Simulation summary

We ran r2SCAN on AlN$_{4}$Ti$_{3}$ (Pm$\bar{3}$m) and found that its reflectance at 450 nm is 14 %, its reflectance at 550 nm is 43 %, its reflectance at 633 nm is 76 % and its reflectance at 650 nm is 80 %.

We ran r2SCAN on AuGa$_{4}$Y (Cmcm) and found that its reflectance at 450 nm is 65 %, its reflectance at 550 nm is 64 %, its reflectance at 633 nm is 65 % and its reflectance at 650 nm is 65 %.

We ran r2SCAN on P$_{2}$Pt$_{8}$Y (C2/m) and found that its reflectance at 450 nm is 54 %, its reflectance at 550 nm is 56 %, its reflectance at 633 nm is 58 % and its reflectance at 650 nm is 59 %.

We ran r2SCAN on Ca$_{2}$GaP$_{3}$Pd$_{7}$ (I$\bar{4}$m2) and found that its reflectance at 450 nm is 47 %, its reflectance at 550 nm is 54 %, its reflectance at 633 nm is 50 % and its reflectance at 650 nm is 50 %.

We ran r2SCAN on Fe$_{3}$Ga$_{2}$Y (P6/mmm) and found that its reflectance at 450 nm is 48 %, its reflectance at 550 nm is 53 %, its reflectance at 633 nm is 54 % and its reflectance at 650 nm is 55 %.

We ran r2SCAN on AuPd$_{5}$Sn$_{3}$ (P6$_{3}$/mcm) and found that its reflectance at 450 nm is 45 %, its reflectance at 550 nm is 51 %, its reflectance at 633 nm is 57 % and its reflectance at 650 nm is 58 %.

We ran r2SCAN on Ag$_{6}$BaGa$_{2}$ (P4/mmm) and found that its reflectance at 450 nm is 65 %, its reflectance at 550 nm is 70 %, its reflectance at 633 nm is 69 % and its reflectance at 650 nm is 69 %.

When Ag$_{4}$Al$_{2}$Ca (I4/mmm) is calculated with r2SCAN, the reflectance at 450 nm is 65 %, the reflectance at 550 nm is 60 %, the reflectance at 633 nm is 65 % and the reflectance at 650 nm is 66 %.

When MnCoB2 (Pmc21) is calculated with r2SCAN, the reflectance at 450 nm is 49 %, the reflectance at 550 nm is 56 %, the reflectance at 633 nm is 58 % and the reflectance at 650 nm is 58 %.

We ran r2SCAN+rVV10 on SnBi (P4/nmm) and found that its reflectance at 450 nm is 67 %, its reflectance at 550 nm is 62 %, its reflectance at 633 nm is 65 % and its reflectance at 650 nm is 66 %.

We ran r2SCAN on La$_{4}$RuZn (C2/c) and found that its reflectance at 450 nm is 49 %, its reflectance at 550 nm is 52 %, its reflectance at 633 nm is 51 % and its reflectance at 650 nm is 50 %.

When Se$_{4}$SnTi (C2/m) is calculated with r2SCAN+rVV10, the reflectance at 450 nm is 31 %, the reflectance at 550 nm is 29 %, the reflectance at 633 nm is 37 % and the reflectance at 650 nm is 37 %.

We ran r2SCAN on MgSc$_{2}$ (I4/mmm) and found that its reflectance at 450 nm is 56 %, its reflectance at 550 nm is 60 %, its reflectance at 633 nm is 57 % and its reflectance at 650 nm is 56 %.

When ScAu7Zn5 (Imm2) is calculated with r2SCAN, the reflectance at 450 nm is 60 %, the reflectance at 550 nm is 66 %, the reflectance at 633 nm is 71 % and the reflectance at 650 nm is 72 %.

We ran r2SCAN on Li$_{6}$MgPb$_{2}$ (P$\bar{3}$m1) and found that its reflectance at 450 nm is 60 %, its reflectance at 550 nm is 56 %, its reflectance at 633 nm is 51 % and its reflectance at 650 nm is 50 %.

When La2Pd4GaGe3 (P-4m2) is calculated with r2SCAN, the reflectance at 450 nm is 40 %, the reflectance at 550 nm is 49 %, the reflectance at 633 nm is 57 % and the reflectance at 650 nm is 57 %.

We ran r2SCAN on HfCuGe (Pnma) and found that its reflectance at 450 nm is 45 %, its reflectance at 550 nm is 51 %, its reflectance at 633 nm is 48 % and its reflectance at 650 nm is 47 %.

When Au$_{2}$Mg$_{3}$Y$_{2}$ (C2/m) is calculated with r2SCAN, the reflectance at 450 nm is 53 %, the reflectance at 550 nm is 60 %, the reflectance at 633 nm is 64 % and the reflectance at 650 nm is 64 %.